DFT results

* K4HClBr2 (P2/m, #10): DFT (r2SCAN) cell volume V 255.8 Å³, number of formula units Z 1
* FePdNi2 (P4/mmm, #123): MS1 cell volume V 47.99 Å³, number of formula units Z 1, volume per atom 12.00 Å³
* Cu4In3Bi (Cm, #8): PET-MAD-S 1.6 (machine-learned potential) cell volume V 306.3 Å³, number of formula units Z 2
* Sn2VO5 (P21/c, #14): r2SCAN+U+rVV10 cell volume V 783.4 Å³, number of formula units Z 8
* SnGeSiS6 (Cc, #9): DFT (r2SCAN) cell volume V 884.9 Å³, number of atoms in the cell 36, volume per atom 24.58 Å³
* MnVO3 (Cc, #9): DFT (r2SCAN) cell volume V (20 atoms) 201.6 Å³
* CsBrF (I4/mmm, #139): DFT (r2SCAN) cell volume V (12 atoms) 370.2 Å³
* CeMg12 (I4/mmm, #139): DFT (r2SCAN) cell volume V 625.6 Å³, number of atoms in the cell 26, volume per atom 24.06 Å³
* Bi2I4O13 (P212121, #19): vdW-DF2 cell volume V 1316 Å³, number of atoms in the cell 76, volume per atom 17.31 Å³
* Cs2TlLuF6 (Fm-3m, #225): DFT (r2SCAN) cell volume V (40 atoms) 876.4 Å³, volume per atom 21.91 Å³
* KTbS2 (R-3m, #166): B3LYP cell volume V (hexagonal axes) 325.2 Å³, number of atoms in the cell 12
* In4AlP3Bi2 (I-4m2, #119): DFT (PBEsol) cell volume V 577.3 Å³, number of atoms in the cell 20
* orthorhombic barium dichloride: DFT (LDA) cell volume V (Z = 4) 325.1 Å³
* BaMoSbO6 (P-31c): DFT (r2SCAN) cell volume V (18 atoms) 281.8 Å³
* zinc-blende cadmium(II) telluride: DFT (PBE) cell volume V 289.9 Å³, number of formula units Z 4
* V5Os (Cmmm, #65): MACE-MPA-0 (machine-learned potential) cell volume V 163.1 Å³, number of atoms in the cell 12